{"compound": "In4Sb3P", "space_group": "Pmm2, No. 25", "method": "HSE06", "unit-cell volume (8 atoms) [Å³]": 259.8}